crystal & space group & case & theory & remark & result & expt. \\
\hline
Ge3 Mg2 O8 & C2/m & - & DFT (r2SCAN) & - & density ρ 4.88 g/cm3; energy above the convex hull of competing phases 37 meV per atom; cohesive energy 5.10 eV/atom & - \\
D022 ZrAl$_{3}$ & I4/mmm & - & DFT (r2SCAN) & - & density ρ 4.09 g/cm3; energy above the convex hull of competing phases 32 meV per atom; cohesive energy 4.61 eV/atom; Fermi-level density of states 0.31 per eV per atom & ZrAl3 (tetragonal, I4/mmm): density = 4.1 g/cm³ \\
Mg1 Sn1 Zn1 & F-43m & - & DFT (r2SCAN) & - & density ρ 5.35 g/cm3; energy above the convex hull of competing phases 22 meV per atom; cohesive energy 2.26 eV/atom; Fermi-level density of states 0.19 per eV per atom & - \\
Cu1 Ni4 Se5 & Cmc2$_{1}$ & - & r²SCAN+rVV10 & - & density ρ 6.90 g/cm3; energy above the convex hull of competing phases 14 meV per atom; cohesive energy 4.05 eV/atom; Fermi-level density of states 0.42 per eV per atom & - \\
Te6 Zr5 & P6$_{3}$/mmc & - & r²SCAN+rVV10 & - & density ρ 7.18 g/cm3; energy above the convex hull of competing phases 38 meV per atom; cohesive energy 5.12 eV/atom; Fermi-level density of states 0.29 per eV per atom & - \\
melt-quenched amorphous arsenic-sulfur (26 at.% As and 74 at.% S) & - & - & r²SCAN+rVV10 & a learned potential made the glass & density ρ 2.71 g/cm3 & - \\
Sr4CaSi2 & Pnma & no spin & DFT (r2SCAN) & - & density ρ 2.51 g/cm3; cohesive energy 2.89 eV/atom & - \\
Rb2AgHgF6 & Fm-3m & - & DFT (r2SCAN) & - & density ρ 5.60 g/cm3 & - \\
Al1 B12 Li1 Mg2 Y2 & Pmm2 & - & DFT (r2SCAN) & - & density ρ 3.62 g/cm3; energy above the convex hull of competing phases 36 meV per atom; cohesive energy 5.47 eV/atom; Fermi-level density of states 0.15 per eV per atom & - \\
MoGa2Si & P4/nmm & - & DFT (r2SCAN) & - & density ρ 7.17 g/cm3; energy above the convex hull of competing phases 188 meV per atom; cohesive energy 4.09 eV/atom; Fermi-level density of states 0.40 per eV per atom & - \\
melt-quenched amorphous La$_{29}$Al$_{5.9}$Zr$_{2.3}$Hf$_{2}$O$_{60.9}$ & - & - & r²SCAN+rVV10 & a learned potential made the glass & density ρ 6.05 g/cm3 & - \\
Cd4 Sn2 Sr1 & P4$_{2}$/mnm & - & DFT (r2SCAN) & - & density ρ 6.91 g/cm3; energy above the convex hull of competing phases 53 meV per atom; cohesive energy 2.03 eV/atom; Fermi-level density of states 0.37 per eV per atom & - \\